{"formula": "Cs3Tl2PuO6", "sg": "No. 12", "xc": "DFT (r2SCAN)", "E above hull [meV per atom]": 62, "E_coh [eV per atom]": 3.98, "mass density [g/cm³]": 7.18, "DFT+SOC formation energy [eV per atom]": -1.798}
{"formula": "Tl2MgFeF6", "sg": "No. 71", "xc": "r²SCAN+U", "E above hull [meV per atom]": 0.0, "mass density [g/cm³]": 7.11, "DFT+SOC formation energy [eV per atom]": -2.660}
{"formula": "CmTaO4", "sg": "No. 15", "xc": "DFT (r2SCAN)", "E above hull [meV per atom]": 0.0, "E_coh [eV per atom]": 7.27, "mass density [g/cm³]": 10.39, "total magnetic moment [μB per formula unit]": 0.00, "DFT+SOC formation energy [eV per atom]": -3.400}
{"formula": "Cu2CoB2O6", "sg": "No. 14", "xc": "r²SCAN+U", "E above hull [meV per atom]": 33, "mass density [g/cm³]": 4.61}
{"formula": "RaYF5", "sg": "No. 15", "xc": "DFT (r2SCAN)", "E above hull [meV per atom]": 7, "E_coh [eV per atom]": 5.76, "mass density [g/cm³]": 6.19, "DFT+SOC formation energy [eV per atom]": -4.337}
{"formula": "Li8Mn4O11", "sg": "No. 1", "xc": "r²SCAN+U", "E above hull [meV per atom]": 13, "mass density [g/cm³]": 3.72}
{"formula": "AgCu3Ta4O12", "sg": "No. 204", "xc": "DFT (r2SCAN)", "E above hull [meV per atom]": 93, "E_coh [eV per atom]": 6.25, "mass density [g/cm³]": 9.10, "DFT+SOC formation energy [eV per atom]": -2.220}
{"formula": "alpha-Ni2P2O7", "xc": "r²SCAN+U", "E above hull [meV per atom]": 0.0, "mass density [g/cm³]": 4.09, "experiment": "Ni2P2O7 (β, C2/m): density 4.1698 g/cm³ (single crystal, 853 K, X-ray density, high-temperature Weissenberg X-ray)"}
{"formula": "CsK5O2I2", "sg": "Cmmm", "xc": "r²SCAN+rVV10", "E above hull [meV per atom]": 25, "E_coh [eV per atom]": 2.83, "mass density [g/cm³]": 3.32, "DFT+SOC formation energy [eV per atom]": -1.421}
{"formula": "Pd3PtS4", "sg": "No. 84", "xc": "DFT (r2SCAN)", "E above hull [meV per atom]": 4, "E_coh [eV per atom]": 4.21, "mass density [g/cm³]": 7.71, "DFT+SOC formation energy [eV per atom]": -0.474}
{"formula": "Sr2AcTaN4", "sg": "Pmn21", "xc": "DFT (r2SCAN)", "E above hull [meV per atom]": 3, "E_coh [eV per atom]": 5.62, "mass density [g/cm³]": 6.58, "DFT+SOC formation energy [eV per atom]": -1.337}
{"formula": "C7H8Cu2N16", "sg": "P-1", "xc": "r²SCAN+rVV10", "E above hull [meV per atom]": 419, "E_coh [eV per atom]": 4.51, "mass density [g/cm³]": 2.05}
{"formula": "C4H8Cl4NOP", "sg": "No. 14", "xc": "r²SCAN+rVV10", "E above hull [meV per atom]": 156, "E_coh [eV per atom]": 3.95, "mass density [g/cm³]": 1.86}
{"formula": "Sr2Cu2TeSeF2", "sg": "No. 99", "xc": "DFT (r2SCAN)", "E above hull [meV per atom]": 31, "E_coh [eV per atom]": 4.42, "mass density [g/cm³]": 5.85, "DFT+SOC formation energy [eV per atom]": -2.177}
{"formula": "C11H7O3Re", "sg": "No. 2", "xc": "r²SCAN+rVV10", "E above hull [meV per atom]": 266, "E_coh [eV per atom]": 5.54, "mass density [g/cm³]": 2.61, "DFT+SOC formation energy [eV per atom]": -0.188}
{"formula": "LiGa(SO4)2", "sg": "No. 12", "xc": "DFT (r2SCAN)", "E above hull [meV per atom]": 7, "E_coh [eV per atom]": 4.49, "mass density [g/cm³]": 3.40}
{"formula": "Sm3CoAlS7", "sg": "No. 173", "xc": "DFT (r2SCAN)", "remark": "4f levels left out", "E above hull [meV per atom]": 16, "mass density [g/cm³]": 4.96, "net magnetic moment excluding 4f moments [μB per formula unit]": 0.00}
{"formula": "RbSn3Cl7", "sg": "No. 12", "xc": "r²SCAN+rVV10", "E above hull [meV per atom]": 79, "E_coh [eV per atom]": 3.22, "mass density [g/cm³]": 3.69, "DFT+SOC formation energy [eV per atom]": -1.357}
{"formula": "VP4O12", "sg": "C2/c", "xc": "r²SCAN+U", "E above hull [meV per atom]": 38, "mass density [g/cm³]": 2.93}
{"formula": "Cs4Th2(P2S6)3", "sg": "P-1", "xc": "r²SCAN+rVV10", "E above hull [meV per atom]": 0.0, "E_coh [eV per atom]": 4.19, "mass density [g/cm³]": 3.60, "DFT+SOC formation energy [eV per atom]": -1.109}
{"formula": "Sr2CaF6", "sg": "No. 71", "xc": "DFT (r2SCAN)", "E above hull [meV per atom]": 12, "E_coh [eV per atom]": 5.45, "mass density [g/cm³]": 3.99}
{"formula": "Rb2AcUTe4", "sg": "No. 10", "xc": "r²SCAN+rVV10", "E above hull [meV per atom]": 7, "E_coh [eV per atom]": 4.19, "mass density [g/cm³]": 5.79, "DFT+SOC formation energy [eV per atom]": -1.471}
{"formula": "MnSnF6", "sg": "No. 225", "xc": "r²SCAN+U", "E above hull [meV per atom]": 11, "mass density [g/cm³]": 3.54, "DFT+SOC formation energy [eV per atom]": -2.836, "experiment": "MnSnF6 (LiSbF6 type, R-3): density 3.99 g/cm³ (from X-ray cell)"}
{"formula": "Ba3Ga2O6", "sg": "No. 139", "xc": "DFT (r2SCAN)", "E above hull [meV per atom]": 80, "E_coh [eV per atom]": 5.16, "mass density [g/cm³]": 6.33}
{"formula": "Eu3RuO7", "sg": "No. 63", "xc": "DFT (r2SCAN)", "E above hull [meV per atom]": 0.0, "E_coh [eV per atom]": 5.55, "mass density [g/cm³]": 7.64}
{"formula": "Ra2CrF6", "sg": "No. 64", "xc": "r²SCAN+U", "E above hull [meV per atom]": 23, "mass density [g/cm³]": 6.82, "DFT+SOC formation energy [eV per atom]": -3.650}
{"formula": "CsLiCN2", "sg": "No. 13", "xc": "DFT (r2SCAN)", "E above hull [meV per atom]": 51, "E_coh [eV per atom]": 4.50, "mass density [g/cm³]": 3.70}
{"formula": "C5H3N3O2", "sg": "No. 14", "xc": "r²SCAN+rVV10", "E above hull [meV per atom]": 173, "E_coh [eV per atom]": 5.36, "mass density [g/cm³]": 1.76}
{"formula": "K3Mn2Br2Cl5", "sg": "No. 139", "xc": "r²SCAN+U+rVV10", "E above hull [meV per atom]": 8, "mass density [g/cm³]": 2.87}
{"formula": "OsF5", "sg": "No. 14", "xc": "r²SCAN+rVV10", "E above hull [meV per atom]": 0.0, "E_coh [eV per atom]": 4.12, "mass density [g/cm³]": 6.09, "DFT+SOC formation energy [eV per atom]": -1.948}
{"formula": "C32H22F10N2O6", "sg": "No. 2", "xc": "r²SCAN+rVV10", "E above hull [meV per atom]": 299, "E_coh [eV per atom]": 5.11, "mass density [g/cm³]": 1.69}
{"formula": "RbNaTl2Br4", "sg": "No. 10", "xc": "r²SCAN+rVV10", "E above hull [meV per atom]": 50, "E_coh [eV per atom]": 2.95, "mass density [g/cm³]": 5.01, "DFT+SOC formation energy [eV per atom]": -1.329}